Formula & Symmetry & System & Theory & Remark & Result \\
\hline
orthorhombic Cu$_{5}$Au$_{6}$Ge & Cmmm & - & DFT (r2SCAN) & - & intensity reflection coefficient at 450 nm 55 %; intensity reflection coefficient at 550 nm 63 %; intensity reflection coefficient at 633 nm 73 %; intensity reflection coefficient at 650 nm 76 % \\
L12 YAl$_{3}$ & Pm$\bar{3}$m & p-type carriers & r2SCAN + spin-orbit coupling & The undoped crystal's own electrons and holes change the coefficient by 10 μV/K or more up to 10²¹ per cm³ at 300 K, up to 10²¹ at 600 K and up to 10²¹ at 900 K, and the second set's often at heavier doping and lower temperature too. Those values, of which some even have their sign reversed, hang on the overlap, and on giving electrons and holes the same relaxation time. r2SCAN can close a real gap. HSE06 gives these bands no gap & maximum PF/τ at 300 K 0.0011 ×10¹⁰ W/(m K² s) \\